Simulation summary

Q: What does PBEsol give for wolframite-type ScTaO4 in P2/c?
A: The volume of the conventional unit cell is 139.2 Å³ and the number of atoms in the cell is 12.

Task: estimate the MACE-MPA-0 (machine-learned potential) result for Ca2ZrSnO6 in P4/mmm.
Answer: volume of the conventional unit cell 139.4 Å³, number of formula units Z 1 and volume per atom 13.94 Å³

Task: estimate the PET-OMat-S (machine-learned potential) result for Hf2V in P4/nmm.
Answer: volume of the conventional unit cell (6 atoms) 116.5 Å³ and volume per atom 19.41 Å³

Task: estimate the GAM result for monoclinic Al2AgCuMg2 in No. 12.
Answer: volume of the conventional unit cell (Z = 2) 205.5 Å³

Task: estimate the r2SCAN+rVV10 result for orthorhombic CuPdVP2 in No. 62.
Answer: volume of the conventional unit cell (20 atoms) 270.4 Å³

Q: What does PBE give for orthorhombic CoBaSO in No. 63?
A: The volume of the conventional unit cell is 311.9 Å³ and the number of atoms in the cell is 16.

Task: estimate the r2SCAN+U+rVV10 result for MoH2Br6 in P-1.
Answer: volume of the conventional unit cell 466.6 Å³ and number of atoms in the cell 18

Task: estimate the r2SCAN+rVV10+SOC result for hexagonal In3AgPt2Y3 in No. 189.
Answer: volume of the conventional unit cell (Z = 1) 195.2 Å³ and volume per atom 21.69 Å³